crystal  symmetry  theory  remark  result
Al4PtGdGe2  R-3m  HSE06  -  cell volume V (hexagonal axes) 471.0 Å³; number of atoms in the cell 24
Nb4C3  Cmmm  r2SCAN  -  cell volume V (14 atoms) 176.0 Å³; volume per atom 12.57 Å³
W3TeO12  R-3  PBEsol  doubtful: two programs disagree under PBEsol  unit cell volume (hexagonal axes, 48 atoms) 614.6 Å³
CaO2  I4/mmm  HSE06  -  conventional cell volume (6 atoms) 73.63 Å³
KNbO3  P4mm  MACE-MPA-0 (machine-learned potential)  -  unit cell volume 68.68 Å³; number of atoms in the cell 5
TaScBa2O6  P4/mmm  PBE  -  volume of the unit cell 143.2 Å³; number of atoms in the cell 10
ordered In0.5Ga0.5P0.5Sb0.5  P21/m  PBEsol  -  cell volume V (8 atoms) 180.6 Å³
MgSn2Pb2Se5  R3m  PBEsol  -  unit cell volume (hexagonal axes) 781.5 Å³; number of atoms in the cell 30
PtTe  R-3m  vdW-DF-cx  -  unit-cell volume (hexagonal axes, Z = 6) 272.2 Å³
ordered Mg0.25Cd0.25Zn0.5Te  P3m1  PBE  -  cell volume V (8 atoms) 259.7 Å³
TaLuO4  P2/c  MACE-MPA-0 (machine-learned potential)  -  volume of the unit cell 151.5 Å³; number of atoms in the cell 12; volume per atom 12.63 Å³
Mo2MgO4  Fd-3m  HSE06  -  conventional cell volume (Z = 8) 651.8 Å³
hexagonal SnNi3  -  r2SCAN  -  unit cell volume 100.3 Å³; number of atoms in the cell 8
15R-ZnS  -  Stillinger-Weber (force field)  -  volume of the conventional unit cell (hexagonal axes) 592.5 Å³; number of formula units Z 15; volume per atom 19.75 Å³
CuCo3V2  Amm2  PET-OMat-S (machine-learned potential)  -  volume of the unit cell 139.9 Å³; number of formula units Z 2; volume per atom 11.66 Å³
Pb3ZnTe4  P-43m  r2SCAN  -  unit cell volume (Z = 1) 340.2 Å³; volume per atom 42.53 Å³
Ti3Eu4O10  I4/mmm  PBE  -  cell volume V (34 atoms) 431.1 Å³
Pb3SrO  P4/nmm  r2SCAN  -  volume of the conventional unit cell 261.7 Å³; number of atoms in the cell 10
AuTeI  P21/c  optB86b-vdW  -  volume of the unit cell (12 atoms) 402.1 Å³; volume per atom 33.51 Å³
YSbS3  Pnma  rev-vdW-DF2  -  unit cell volume (20 atoms) 454.2 Å³; volume per atom 22.71 Å³
Sc2Te3  R-3c  r2SCAN  -  volume of the unit cell (hexagonal axes, Z = 6) 918.4 Å³
Ba2GeP4  I-42d  r2SCAN  -  cell volume (Z = 4) 753.8 Å³
Cu2CeTl2S4  C2/m  HSE06  -  unit cell volume (18 atoms) 416.3 Å³
Ga2Pb7  P-31m  r2SCAN  -  cell volume 260.2 Å³; number of formula units Z 1
smirnite (Bi2O5Te)  -  r2SCAN  -  unit cell volume (Z = 8) 1072 Å³; volume per atom 16.75 Å³
IrNaF6  R-3  PBEsol  doubtful: two programs disagree under PBEsol  cell volume V (hexagonal axes, Z = 3) 391.3 Å³
TiZr2S3Se3  R3  rVV10  -  cell volume V (hexagonal axes) 632.2 Å³; number of atoms in the cell 27; volume per atom 23.42 Å³
Ag2ScInS4  Imma  HSE06  -  unit-cell volume 632.0 Å³; number of formula units Z 4
AlZr6N  R-3  r2SCAN  -  unit cell volume (hexagonal axes) 480.2 Å³; number of atoms in the cell 24
AuY  P21/m  PET-OMAD-S (machine-learned potential)  -  cell volume 92.03 Å³; number of atoms in the cell 4
PdAuSn6  R-3  MACE-MPA-0 (machine-learned potential)  -  cell volume (hexagonal axes) 607.0 Å³; number of formula units Z 3
Ti13Na7O26  P-1  r2SCAN  -  conventional cell volume (46 atoms) 550.2 Å³